Task: estimate the DFT-r2SCAN result for monoclinic NbO2 [P2/c].
Answer: CIELAB lightness L* 58, colour parameter a* 16, CIELAB yellow-blue coordinate b* 5 and C* (CIELAB color) 17

Q: What does r2SCAN+rVV10 give for orthorhombic UO2(NO3)2·6H2O [Cmc21]?
A: The per-atom electron population of the occupied U(5f) states is 2.6, the band center ε_5f − E_VBM of occupied U states is -1.24 eV, the per-atom electron population of the occupied O(2p) states is 4.6 and the band center ε_2p − E_VBM of occupied O states is -2.68 eV.

Task: estimate the HSE06 + SOC result for BaAu2 [P6/mmm].
Answer: intrinsic a-axis thermopower at 300 K -6 μV/K, intrinsic a-axis thermopower at 600 K -11 μV/K, intrinsic a-axis thermopower at 900 K -16 μV/K, undoped thermopower at 300 K with ∇T along c -7 μV/K, undoped thermopower at 600 K with ∇T along c -12 μV/K and undoped thermopower at 900 K with ∇T along c -17 μV/K

Task: estimate the PET-OMat-S (machine-learned potential) result for CuZn2Al [I-4m2] (remark: without LO-TO splitting).
Answer: ω_max(Γ) 252 1/cm

Q: What does DFT-r2SCAN give for monoclinic ZrTi2O6 [Cm]?
A: The C11 is 298 GPa, the C12 is 125 GPa, the C13 is 130 GPa, the C22 is 324 GPa, the C23 is 114 GPa and the C33 is 269 GPa.

Task: estimate the DFT-PBEsol result for trigonal BaMg2P2O8 [P-3] ((0001) plane strained biaxially by -3%).
Answer: electron effective mass 0.50 m_e

Task: estimate the r2SCAN+rVV10 result for amorphous Si47Hf32Y21 oxide (remark: a learned potential made the glass).
Answer: minimum thermal conductivity at 300 K (Cahill-Pohl model) 0.91 W/mK, Cahill-Pohl minimum thermal conductivity at high temperature 1.0 W/mK, P-wave velocity V_P 4.82 km/s and transverse sound velocity v_t 2.62 km/s

Q: What does r2SCAN+rVV10 give for monoclinic HfTaTe4 [C2/m]?
A: The average volume per atom is 28.8 Å3/atom.